{"compound": "BaCaZr2O6", "space_group": "P4/mmm", "method": "SevenNet-l3i5 (machine-learned potential)", "unit-cell volume [Å³]": 149.1, "number of formula units Z": 1, "volume per atom [Å³]": 14.91}
{"compound": "YNiZnSi2", "space_group": "I-4m2", "method": "HSE", "unit-cell volume [Å³]": 157.1, "number of atoms in the cell": 10, "volume per atom [Å³]": 15.71}